Q: What does r²SCAN give for Ca3Ir2Ge3 (Cmcm)?
A: The absorption of a small sphere in water (400 to 700 nm) is 21 μm²/μm³ and the absorption of a small sphere in water (700 to 1350 nm) is 7.9 μm²/μm³.

Task: estimate the r2SCAN+rVV10 result for NbTeSe2 (P2/m).
Answer: absorption of a small sphere in water (400 to 700 nm) 26 μm²/μm³ and absorption of a small sphere in water (700 to 1350 nm) 6.1 μm²/μm³

Q: What does r²SCAN give for UGeSe (I4/mmm, No. 139)?
A: The absorption of a small sphere in water (400 to 700 nm) is 15 μm²/μm³ and the absorption of a small sphere in water (700 to 1350 nm) is 5.9 μm²/μm³.

Task: estimate the r²SCAN result for PtIrFeNb (I-4m2, No. 119).
Answer: absorption of a small sphere in water (400 to 700 nm) 8.4 μm²/μm³ and absorption of a small sphere in water (700 to 1350 nm) 4.2 μm²/μm³

Task: estimate the r²SCAN result for CoFe (Imma, No. 74).
Answer: absorption of a small sphere in water (400 to 700 nm) 14 μm²/μm³ and absorption of a small sphere in water (700 to 1350 nm) 6.5 μm²/μm³

Q: What does r²SCAN give for Al10Rh2Mg (Cmcm, No. 63)?
A: The absorption of a small sphere in water (400 to 700 nm) is 8.9 μm²/μm³ and the absorption of a small sphere in water (700 to 1350 nm) is 3.1 μm²/μm³.

Task: estimate the r²SCAN result for NiCaAsH2 (P6_3/mmc, No. 194).
Answer: absorption of a small sphere in water (400 to 700 nm) 22 μm²/μm³ and absorption of a small sphere in water (700 to 1350 nm) 12 μm²/μm³

Q: What does r²SCAN give for Sn4Cu3MgCa2 (P-4m2, No. 115)?
A: The absorption of a small sphere in water (400 to 700 nm) is 16 μm²/μm³ and the absorption of a small sphere in water (700 to 1350 nm) is 6.8 μm²/μm³.

Task: estimate the r²SCAN result for CrHfN (P4/nmm).
Answer: absorption of a small sphere in water (400 to 700 nm) 14 μm²/μm³ and absorption of a small sphere in water (700 to 1350 nm) 6.5 μm²/μm³

Q: What does r²SCAN give for CuPt4La (P-6m2, No. 187)?
A: The absorption of a small sphere in water (400 to 700 nm) is 14 μm²/μm³ and the absorption of a small sphere in water (700 to 1350 nm) is 4.2 μm²/μm³.

Task: estimate the r2SCAN+rVV10 result for rock salt lanthanum arsenide.
Answer: absorption of a small sphere in water (400 to 700 nm) 10 μm²/μm³ and absorption of a small sphere in water (700 to 1350 nm) 4.5 μm²/μm³

Q: What does r²SCAN give for Zn3AuLa2 (Pmm2, No. 25)?
A: The absorption of a small sphere in water (400 to 700 nm) is 29 μm²/μm³ and the absorption of a small sphere in water (700 to 1350 nm) is 4.7 μm²/μm³.